Calculated properties

compound	space group	method	result
GeO$_2$Sn	Imma	vdW-DF-C09	conventional cell volume 511.7 Å³; number of formula units Z 8; volume per atom 15.99 Å³
ordered Hg$_{0.2}$Cd$_{0.8}$S	I$\bar{4}$	optB88-vdW	unit cell volume (20 atoms) 510.9 Å³; volume per atom 25.54 Å³
HfS$_2$	Pa$\bar{3}$	PBE+D3(BJ)	unit-cell volume 243.4 Å³; number of formula units Z 4
C$_2$Nb	P6/mmm	PET-OMat-S (machine-learned potential)	volume of the unit cell (Z = 1) 27.58 Å³; volume per atom 9.194 Å³
HfN$_3$Zr$_2$	P2$_1$/m	r²SCAN	unit cell volume (12 atoms) 142.9 Å³
CaF2	Fm-3m	LDA	volume of the unit cell 151.0 Å³; number of atoms in the cell 12
AlGa$_2$N$_3$	C222$_1$	r²SCAN	conventional cell volume 265.2 Å³; number of atoms in the cell 24; volume per atom 11.05 Å³
ordered Ga$_{0.8}$Al$_{0.2}$As	I$\bar{4}$	GFN1-xTB (tight binding)	unit-cell volume (20 atoms) 471.0 Å³
InLa$_4$O$_{12}$Sc$_3$	P$\bar{1}$	GGA-PBEsol	unit cell volume 266.2 Å³; number of formula units Z 1
ordered W$_{0.5}$Mo$_{2.5}$Nb	I4/mmm	HSE	unit-cell volume 255.3 Å³; number of atoms in the cell 16
CuPt$_4$Sn	C2/m	r²SCAN	cell volume V (12 atoms) 187.0 Å³
AgCuGa$_2$Se$_2$Te$_2$	C2	r2SCAN+rVV10	conventional cell volume (16 atoms) 410.4 Å³
F$_3$Pb$_2$	P4/mmm	r2SCAN+rVV10	conventional cell volume (80 atoms) 1472 Å³
Lu3AsS3	Pm-3m	r2SCAN+rVV10	volume of the conventional unit cell 160.2 Å³; number of atoms in the cell 7
NiAc2TcO6	P21/c	r2SCAN+U	unit cell volume (Z = 2) 260.0 Å³
Pb$_2$PdS$_5$U	Cmc2$_1$	r²SCAN	cell volume 877.3 Å³; number of atoms in the cell 36
K2Pd2Sn	P-3m1	r2SCAN+rVV10	cell volume 180.3 Å³; number of formula units Z 1
Mo$_2$S$_8$TaW	Imm2	PBE+D3(BJ)	unit cell volume (Z = 2) 423.3 Å³
SbTeI	P3m1	rVV10	conventional cell volume (Z = 1) 111.7 Å³
Ba$_2$NiO$_6$Os	Fm$\bar{3}$m	r2SCAN+U	volume of the unit cell 522.0 Å³; number of atoms in the cell 40; volume per atom 13.05 Å³
As$_2$Fe	I4/mcm	TM	conventional cell volume (12 atoms) 166.7 Å³
AuMn$_3$Zn$_2$	Cmmm	GGA-PBEsol	cell volume 166.1 Å³; number of formula units Z 2
B$_4$NSm$_3$	R$\bar{3}$m	GGA-PBE	unit-cell volume (hexagonal axes) 330.7 Å³; number of atoms in the cell 24; volume per atom 13.78 Å³
SbC$_2$H$_2$I$_3$	P4/mmm	r2SCAN+rVV10	unit cell volume (Z = 1) 214.5 Å³; volume per atom 26.81 Å³